Calculated properties

| compound | symmetry | theory | remark | result |
|---|---|---|---|---|
| LiNiGa2 | Fm-3m | GGA-PBEsol | - | volume of the conventional unit cell 197.8 Å³; number of formula units Z 4; volume per atom 12.36 Å³ |
| BeZnPb2As4 | I-42m | r²SCAN | - | cell volume V (16 atoms) 401.1 Å³ |
| tungsten trioxide | P6cc, hexagonal | r²SCAN | - | conventional cell volume 686.4 Å³; number of atoms in the cell 48; volume per atom 14.30 Å³ |
| CsAgTe | P213 | r²SCAN | - | unit cell volume (Z = 4) 456.5 Å³; volume per atom 38.04 Å³ |
| Lu5Ge3 | P63/mcm | vdW-DF3-opt2 | - | unit cell volume (Z = 2) 360.5 Å³ |
| SnInCu | P4$_2$/mmc, tetragonal | HSE | - | unit cell volume 130.6 Å³; number of atoms in the cell 6 |
| GeSi4C5 | I-4 | GGA-PBE | - | volume of the unit cell 216.4 Å³; number of formula units Z 2 |
| FeSr$_3$Si$_5$O$_{14}$ | P1, triclinic | PBE+U | - | unit cell volume (Z = 1) 297.4 Å³ |
| Ni3InN | Pm-3m | GGA-PBEsol | - | unit cell volume 55.76 Å³; number of atoms in the cell 5 |
| CuRu4Ni3 | P2/m | HSE | - | unit cell volume (Z = 1) 97.75 Å³; volume per atom 12.22 Å³ |
| GaPd | Pnma, orthorhombic | r²SCAN | doubtful: it relaxed to a cell whose proportions differ from the given one's by over 8% | unit cell volume (Z = 4) 125.1 Å³; volume per atom 15.64 Å³ |
| tetragonal yttrium niobate | - | SevenNet-0 (machine-learned potential) | - | cell volume V (Z = 4) 308.3 Å³ |
| Hg$_2$CdTe$_3$ | P3m1, trigonal | GGA-PBE | - | volume of the conventional unit cell (6 atoms) 220.2 Å³; volume per atom 36.70 Å³ |
| Pd$_8$Si$_2$Bi | C2/m, monoclinic | SevenNet-0 (machine-learned potential) | doubtful: it relaxed to a cell whose proportions differ from the given one's by over 8% | volume of the unit cell (22 atoms) 359.2 Å³ |
| CuGeAsSe | R3m | GGA-PBEsol | - | cell volume (hexagonal axes, 12 atoms) 257.4 Å³ |
| Cd2GeSe4 | Fmm2 | GGA-PBEsol | doubtful: it relaxed to a cell whose proportions differ from the given one's by over 8% | unit-cell volume (28 atoms) 775.8 Å³ |
| Pd$_5$HfSc$_4$ | P4/mmm, tetragonal | GGA-PBEsol | - | unit cell volume 175.3 Å³; number of formula units Z 1 |
| ReNbTa$_2$ | Fm$\bar{3}$m, cubic | r²SCAN | - | cell volume (16 atoms) 270.2 Å³ |
| TiMoCo4 | F-43m | MACE-MPA-0 (machine-learned potential) | - | volume of the unit cell 294.1 Å³; number of atoms in the cell 24 |
| MnPdCo6 | P-6m2 | GGA-PBEsol | - | conventional cell volume (8 atoms) 89.95 Å³ |
| Ti$_2$SnSr$_3$O$_9$ | P4/mmm, tetragonal | PBE+U | - | cell volume (Z = 1) 195.5 Å³ |
| RaAcGe3 | I-42d | HSE | - | unit-cell volume 1257 Å³; number of atoms in the cell 40 |
| Al$_6$GaInAs$_8$ | Imm2, orthorhombic | GGA-PBEsol | - | unit-cell volume (32 atoms) 752.0 Å³; volume per atom 23.50 Å³ |
| PdPt$_4$Fe$_5$ | Pmmm, orthorhombic | MACE-MPA-0 (machine-learned potential) | - | unit cell volume (Z = 1) 140.8 Å³ |